Calculated properties

[DFT (r2SCAN)] tetragonal Zn2MgSr3 (P4/mmm): incompressibility = 25 GPa
[vdW-DF2] K2NiF4-type Rb2MgF4 (I4/mmm): mean atomic volume = 17 Å^3/atom